According to r²SCAN+rVV10, Y2BiI2 (space group P-3m1) has a net magnetic moment of 0.0 μB/atom. At the r2SCAN level, K2SrP4O12 (space group I-4) shows a net magnetic moment of 0.0 μB/atom. At the r2SCAN level, Na2Si3O7 (space group C2/c) shows a net magnetic moment of 0.0 μB/atom. At the r²SCAN+U level, CrTi2O5 (space group P2/m) shows a net magnetic moment of 0.0 μB/atom. According to HSE06, CaAl2S4 (space group I-4) has a net magnetic moment of 0.0 μB/atom. According to r2SCAN, Mg3Sb (space group I4/mmm) has a net magnetic moment of 0.0 μB/atom. According to r²SCAN+rVV10, SbTeI (space group P3m1) has a net magnetic moment of 0.0 μB/atom. According to PBE, L12 UIr3 has a net magnetic moment of 0.0 μB/atom. According to r2SCAN, Sr2MnBi2 (space group P-6m2) has a net magnetic moment of 0.0 μB/atom. According to optB86b-vdW, InOBr (space group Pmmn) has a net magnetic moment of 0.0 μB/atom. At the rev-vdW-DF2 level, BaN2 (space group P3_121) shows a net magnetic moment of 0.0 μB/atom. According to r2SCAN, Rb2MnH5 (space group P4/mmm) has a net magnetic moment of 0.0 μB/atom. According to PBE, Cs4Fe4O7Cl2 (space group P-3) has a net magnetic moment of 0.0 μB/atom. According to r2SCAN, CaLu2S4 (space group Pnma) has a net magnetic moment of 0.0 μB/atom. According to r²SCAN+rVV10, CsCuMoSe4 (space group I-4) has a net magnetic moment of 0.0 μB/atom. According to r2SCAN, Li4P (space group P-6m2) has a net magnetic moment of 0.2 μB/atom.